We ran r2SCAN on calcium iridate (CaIrO3) in Cmcm, #63 (remark: doubtful) and found that its spin polarization P close to the Fermi level is -43.91 %.
We ran MS2 on Ir2Co2SiGe in P4mm (1 + 1 superlattice) and found that its spin polarization P close to the Fermi level is -20.01 % and its largest single-site spin moment (m_max) is 1.237 μB.